Computed values

r2SCAN meta-GGA predicts that Pd14CuAu intermetallic (Amm2) has an energy above the hull (EAH) of 20 meV/atom, a cohesive energy of 4.05 eV/atom, a DOS at E_F of 1.10 per eV per atom, a Sommerfeld parameter γ from the bare DOS at E_F of 41.6 mJ/(mol K²), a crystallographic density D_x of 12.15 g cm⁻³ and a DFT+SOC formation energy of -0.011 eV/atom.
r2SCAN meta-GGA gives TaCoNi4 intermetallic (F-43m) an energy above the hull (EAH) of 59 meV/atom, a cohesive energy of 5.39 eV/atom, a DOS at E_F of 0.52 per eV per atom, a Sommerfeld parameter γ from the bare DOS at E_F of 7.32 mJ/(mol K²), a crystallographic density D_x of 11.24 g cm⁻³ and a DFT+SOC formation energy of -0.176 eV/atom.
r2SCAN meta-GGA gives ordered NbW1.5Mo0.5 (Cmmm) an energy above the hull (EAH) of 35 meV/atom, a cohesive energy of 7.12 eV/atom, a DOS at E_F of 0.44 per eV per atom, a Sommerfeld parameter γ from the bare DOS at E_F of 3.09 mJ/(mol K²), a crystallographic density D_x of 14.02 g cm⁻³ and a DFT+SOC formation energy of -0.040 eV/atom.
r2SCAN meta-GGA predicts that CaEu2Ag3Pb3 (P-6m2) has an energy above the hull (EAH) of 0.0 meV/atom, a cohesive energy of 3.11 eV/atom, a DOS at E_F of 0.52 per eV per atom, a Sommerfeld parameter γ from the bare DOS at E_F of 11.07 mJ/(mol K²), a crystallographic density D_x of 8.90 g cm⁻³ and a DFT+SOC formation energy of -0.509 eV/atom.
r2SCAN meta-GGA gives Ta4V3 intermetallic (P6/mmm) an energy above the hull (EAH) of 48 meV/atom, a cohesive energy of 6.59 eV/atom, a DOS at E_F of 1.01 per eV per atom, a Sommerfeld parameter γ from the bare DOS at E_F of 16.66 mJ/(mol K²), a crystallographic density D_x of 12.87 g cm⁻³ and a DFT+SOC formation energy of -0.051 eV/atom.
r2SCAN meta-GGA predicts that Ba2Au4ZnSn3 intermetallic (P-4m2) has an energy above the hull (EAH) of 9 meV/atom, a cohesive energy of 3.52 eV/atom, a DOS at E_F of 0.41 per eV per atom, a Sommerfeld parameter γ from the bare DOS at E_F of 9.6 mJ/(mol K²), a crystallographic density D_x of 9.70 g cm⁻³ and a DFT+SOC formation energy of -0.629 eV/atom.
r2SCAN meta-GGA predicts that Pd8Cu2Ag intermetallic (C2/m) has an energy above the hull (EAH) of 15 meV/atom, a cohesive energy of 3.99 eV/atom, a DOS at E_F of 1.11 per eV per atom, a Sommerfeld parameter γ from the bare DOS at E_F of 28.6 mJ/(mol K²) and a crystallographic density D_x of 11.27 g cm⁻³.
r2SCAN meta-GGA predicts that ZnGa8Al5 (I-4) has an energy above the hull (EAH) of 125 meV/atom, a cohesive energy of 2.89 eV/atom, a DOS at E_F of 0.35 per eV per atom, a Sommerfeld parameter γ from the bare DOS at E_F of 11.5 mJ/(mol K²) and a crystallographic density D_x of 4.94 g cm⁻³.
r2SCAN meta-GGA predicts that Sc4IrPt5 intermetallic (C2/m) has an energy above the hull (EAH) of 80 meV/atom, a cohesive energy of 6.30 eV/atom, a DOS at E_F of 0.36 per eV per atom, a Sommerfeld parameter γ from the bare DOS at E_F of 8.5 mJ/(mol K²), a crystallographic density D_x of 13.25 g cm⁻³ and a DFT+SOC formation energy of -1.104 eV/atom.
r2SCAN+rVV10 predicts that Ca2In5Bi5 intermetallic (C2/m) has an energy above the hull (EAH) of 108 meV/atom, a cohesive energy of 2.78 eV/atom, a DOS at E_F of 0.29 per eV per atom, a Sommerfeld parameter γ from the bare DOS at E_F of 8.2 mJ/(mol K²), a crystallographic density D_x of 7.79 g cm⁻³ and a DFT+SOC formation energy of -0.245 eV/atom.
r2SCAN meta-GGA predicts that Mg3Ru5P4 (Pm) has an energy above the hull (EAH) of 12 meV/atom, a cohesive energy of 4.82 eV/atom, a DOS at E_F of 0.46 per eV per atom, a Sommerfeld parameter γ from the bare DOS at E_F of 13.0 mJ/(mol K²) and a crystallographic density D_x of 6.89 g cm⁻³.
r2SCAN meta-GGA predicts that La2MgRh4Bi3 intermetallic (P-4m2) has an energy above the hull (EAH) of 74 meV/atom, a cohesive energy of 4.44 eV/atom, a DOS at E_F of 0.53 per eV per atom, a Sommerfeld parameter γ from the bare DOS at E_F of 12.5 mJ/(mol K²), a crystallographic density D_x of 9.88 g cm⁻³ and a DFT+SOC formation energy of -0.578 eV/atom.